{"compound": "RuSbAs", "space_group": "P2_1/c, monoclinic", "method": "optB88-vdW", "remark": "doubtful: it includes the strain energy of another functional's geometry", "heat of formation [eV atom⁻¹]": -0.11}
{"compound": "manganese iron germanide (Mn2FeGe5)", "space_group": "P-4n2, tetragonal", "system": "T/K = 600", "method": "r²SCAN", "remark": "metallic, and in good metals electrons carry most of the heat; the lattice part leaves out scattering by electrons, so may be too high", "phonon thermal conductivity along the a axis [W/mK]": 1.4, "lattice contribution to the b-axis thermal conductivity [W/mK]": 1.4, "phonon thermal conductivity parallel to c [W/mK]": 1.0}
{"compound": "In4NP2As", "space_group": "P3m1, trigonal", "method": "GGA-PBEsol", "wavenumber of the lowest-lying optical phonon at the Brillouin zone centre (negative if imaginary) [cm⁻¹]": 35.44}
{"compound": "SrLa5Mg6 intermetallic", "space_group": "Immm, orthorhombic", "method": "r²SCAN", "Sr 4d partial density of states at the Fermi level per eV per Sr atom": 0.79, "La 5d partial density of states at the Fermi level per eV per La atom": 1.55, "La 4f partial density of states at the Fermi level per eV per La atom": 0.11}
{"compound": "wurtzite InAs", "space_group": "P6_3mc, hexagonal", "system": "In_As", "method": "r²SCAN+rVV10 with HSE06 band edges", "zero-phonon energy for hole capture at a centre of charge 0 [eV]": 0.26, "Franck–Condon shift for hole capture at charge 0 [eV]": 0.12, "mean phonon energy of the q → q + 1 hole-capture transition with q = 0 [meV]": 16, "lower limit of the Huang-Rhys parameter for hole capture at q = 0": 7.3, "classical hole capture barrier (q = 0) [eV]": 0.04}
{"compound": "LaRh3", "space_group": "R-3m", "method": "r²SCAN", "ωp [eV]": 3.7, "square root of the mean-square Fermi velocity [×10⁶ m/s]": 0.31, "DOS at EF summed over both spin channels [per eV per atom]": 0.99, "electron-phonon interaction constant λel-ph": 1.12, "electron-phonon coupling parameter for transport": 1.18, "phonon energy at which the cumulative transport electron-phonon coupling reaches half its total [meV]": 6.4}
{"compound": "MgV2Pd9 intermetallic", "space_group": "P4/mmm, tetragonal", "method": "r²SCAN", "electric field gradient Vzz at Mg [×10²¹ V/m²]": 0.28, "EFG asymmetry parameter η at the Mg site": 0.00, "modulus of the magnesium nuclear quadrupole coupling e²Qq/h [MHz]": 1.34, "highest NQR transition frequency for Mg [MHz]": 0.403, "electric field gradient Vzz at V [×10²¹ V/m²]": -1.34, "EFG asymmetry parameter η at the V site": 0.00}
{"compound": "Na2Zn(PO4)(OH)", "space_group": "P2_1/c, monoclinic", "method": "r²SCAN", "average on-site force constant of Na [N/m]": 55, "average on-site force constant of Zn [N/m]": 200, "average on-site force constant of H [N/m]": 255, "average on-site force constant of P [N/m]": 1008, "average on-site force constant of O [N/m]": 337}
{"compound": "HfPd2Ga2", "space_group": "Pmmn", "method": "r²SCAN", "mean Hf Bader volume [Å^3]": 14.7, "mean Pd Bader volume [Å^3]": 18.6, "mean Ga Bader volume [Å^3]": 14.6}
{"compound": "hexagonal Zn(0001) deposited on monoclinic Ni3Sn4(100)", "method": "r²SCAN+rVV10", "shortest interfacial contact distance [Å]": 2.32}
{"compound": "zirconium vanadium platinum nitride (Zr2VPtN)", "space_group": "P4/mmm, tetragonal", "method": "r²SCAN", "elastic constant C11 [GPa]": 377, "elastic constant C12 [GPa]": 105, "elastic constant C13 [GPa]": 96.3, "elastic constant C33 [GPa]": 381, "elastic constant C44 [GPa]": 75.4, "elastic constant C66 [GPa]": 105}
{"compound": "strontium magnesium tungsten nitride (Sr2MgWN4)", "space_group": "Pmmn, orthorhombic", "method": "r²SCAN", "electric field gradient Vzz at Sr [×10²¹ V/m²]": 9.42, "EFG asymmetry parameter η at the Sr site": 0.79, "modulus of the strontium nuclear quadrupole coupling e²Qq/h [MHz]": 69.5, "highest NQR transition frequency for Sr [MHz]": 11.0, "electric field gradient Vzz at Mg [×10²¹ V/m²]": -0.99, "EFG asymmetry parameter η at the Mg site": 0.31}
{"compound": "a-ZTO (Zn:Sn = 61:39)", "method": "r²SCAN+rVV10", "remark": "a learned potential made the glass", "vibrational specific heat (harmonic, T = 500 K) [J g⁻¹ K⁻¹]": 0.498, "vibrational specific heat (harmonic, T = 600 K) [J g⁻¹ K⁻¹]": 0.513}
{"compound": "InGaO2", "space_group": "R-3m", "method": "r²SCAN with spin–orbit coupling", "remark": "The undoped crystal's own electrons and holes change the coefficient by 10 μV/K or more up to 10¹⁹ per cm³ at 300 K, up to 10²⁰ at 600 K and up to 10²⁰ at 900 K, and the second set's often at heavier doping and lower temperature too. Those values hang on the overlap, and on giving electrons and holes the same relaxation time. r2SCAN can close a real gap. HSE06 gives these bands a gap of 0.05 eV", "intrinsic carrier concentration at 300 K [cm^-3]": 2.6e+19, "intrinsic carrier concentration at 600 K [cm^-3]": 4.3e+19, "intrinsic carrier concentration at 900 K [cm^-3]": 6.7e+19}
{"compound": "HfRhPd2 intermetallic", "space_group": "P4/mmm, tetragonal", "method": "r²SCAN", "CIELAB lightness L*": 79, "CIE a*": -2, "b*": -4, "CIELAB chroma C*": 5}
{"compound": "lithium beryllium nitride (LiBeN)", "space_group": "P2_1/c, monoclinic", "system": "Vac_Li", "method": "r²SCAN with HSE06 band edges", "remark": "further charges may be stable", "unpaired electron number in the q = 0 state": 1, "unpaired electron number in the q = -1 state": 0.00}
{"compound": "GeSbTe3", "space_group": "R3m, rhombohedral", "system": "uniaxial strain ∥ [1-100]: -2.4%", "method": "optB88-vdW", "near-Fermi-level density of states (DOS, window half-width ≈ 0.2 eV) [states/eV per atom]": 0.558, "strain-induced change in total energy [meV/atom]": 2.027, "uniaxial stress (tension positive) [GPa]": -0.615}
{"compound": "YNiRh2Ga4 intermetallic", "space_group": "R-3m, rhombohedral", "method": "r²SCAN", "ρλ figure of merit along the worst transport axis [×10⁻¹⁶ Ω m²]": 27.8}
{"compound": "lanthanum scandium aluminum oxide (La2ScAlO6)", "space_group": "P2_1/c, monoclinic", "system": "temperature: 300", "method": "r²SCAN", "κph ∥ c (300 K, BTE, r2SCAN) [W/mK]": 4.13}
{"compound": "copper aluminum zirconium sulfide (CuAlZrS4)", "space_group": "Imma, orthorhombic", "system": "mobile holes (h⁺)", "method": "HSE06 with spin–orbit coupling", "S (300 K, doping 1e+18 cm⁻³) [μV K⁻¹]": 540, "S (300 K, doping 1e+19 cm⁻³) [μV K⁻¹]": 348, "S (300 K, doping 1e+20 cm⁻³) [μV K⁻¹]": 180, "S (300 K, doping 1e+21 cm⁻³) [μV K⁻¹]": 51}
{"compound": "α-SrAl2O4", "method": "r²SCAN", "spontaneous polarization [μC cm⁻²]": 3.8, "barrier height for polarisation switching, upper bound [meV/atom]": 9.9, "upper bound to the double-well depth of the polar distortion [meV/atom]": 9.9, "upper limit on the intrinsic ferroelectric switching field Esw [MV/cm]": 67.4, "energy of the nonpolar reference structure relative to the polar phase [meV/atom]": 9.9}
{"compound": "hexagonal WC(10-10) deposited on cubic Ge(110), lattice match 4", "method": "r²SCAN+rVV10", "shortest interfacial contact distance [Å]": 1.97, "interface dipole potential step ΔV [eV]": 1.07}
{"compound": "barium zinc antimonide (Ba2ZnSb2)", "space_group": "Ibam, orthorhombic", "system": "Zn_Sb, defect formation energy minimized over growth conditions", "method": "r²SCAN+rVV10 with HSE06 band edges", "formation energy E_f of the defect with charge +3 for a Fermi level at the top of the valence band [eV]": 1.45, "formation energy E_f of the defect with charge +2 for a Fermi level at the top of the valence band [eV]": 1.24, "formation energy E_f of the defect with charge +1 for a Fermi level at the top of the valence band [eV]": 1.36, "formation energy E_f of the defect with charge 0 for a Fermi level at the top of the valence band [eV]": 1.82, "formation energy E_f of the defect with charge -1 for a Fermi level at the top of the valence band [eV]": 2.44, "formation energy E_f of the defect with charge -2 for a Fermi level at the top of the valence band [eV]": 3.44}
{"compound": "Ba4O3(O2)", "space_group": "R-3m", "method": "r²SCAN", "atomic volume [Å3/atom]": 21.0}
{"compound": "FeRh2Pt intermetallic", "space_group": "I-4m2, tetragonal", "method": "r²SCAN", "DOS at the Fermi level (SOC included) [per eV per atom]": 0.93, "E_coh (SOC) [eV atom⁻¹]": 5.24}
{"compound": "rhombohedral Bi3Se4(0001) deposited on cubic La2Hf2O7(110)", "method": "r²SCAN+rVV10", "remark": "this method failed a lab check: work of separation", "work per unit area to separate the interface into two free surfaces [J m⁻²]": 0.28}
{"compound": "As2S5", "space_group": "Fdd2, orthorhombic", "method": "HSE06", "calculated minimum direct band gap [eV]": 3.12, "calculated SOC-corrected band gap [eV]": 3.10, "ρ [g/cm^3]": 2.25, "formation energy with respect to competing phases [meV/atom]": 34, "experimental value": "As2S5 (amorphous): optical gap 2.2 eV (optical absorption edge)"}
{"compound": "Mn2P4O13", "space_group": "C222_1, orthorhombic", "method": "r²SCAN+U", "electron density-of-states effective mass [mₑ]": 7.3, "conduction band effective density of states Nc at 300 K [cm^-3]": 5e+20, "energy separation to the next conduction band of the same spin [eV]": 0.00, "hole mass [mₑ]": 5.0, "m*_DOS,h [mₑ]": 5.0, "hole effective density of states (Nv) at 300 K [cm^-3]": 2.8e+20}
{"compound": "Ti12AuGa3", "space_group": "Pmmm", "method": "r²SCAN", "⟨q_Bader⟩(Ti) [e]": 0.65, "⟨q_Bader⟩(Au) [e]": -2.54, "⟨q_Bader⟩(Ga) [e]": -1.77}
{"compound": "cesium silver tin bromide (Cs2AgSnBr5)", "space_group": "Cmc2_1, orthorhombic", "method": "r²SCAN+rVV10", "nearest-neighbour Ag–Br distance [Å]": 2.62, "nearest-neighbour Sn–Br distance [Å]": 2.78, "nearest-neighbour Cs–Br distance [Å]": 3.47}
{"compound": "Ge2SiS4", "space_group": "P2_1/c, monoclinic", "system": "H_i, defect formation energy minimized over growth conditions", "method": "r²SCAN+rVV10 with HSE06 band edges", "formation energy E_f of the defect with charge +1 for a Fermi level at the top of the valence band [eV]": -0.04, "formation energy E_f of the defect with charge 0 for a Fermi level at the top of the valence band [eV]": 1.96, "formation energy E_f of the defect with charge -1 for a Fermi level at the top of the valence band [eV]": 2.87}
{"compound": "LaPdCu2 intermetallic", "space_group": "Cmcm, orthorhombic", "method": "r²SCAN", "plasma frequency [eV]": 3.87, "root mean square (RMS) electron velocity on the Fermi surface [×10⁵ m/s]": 5.17, "bulk resistivity × electron mean free path [×10⁻¹⁶ Ω m²]": 18.0, "minimum plasma frequency [eV]": 2.78, "ωp,max [eV]": 4.41, "ρλ product along the best axis [×10⁻¹⁶ Ω m²]": 14.8}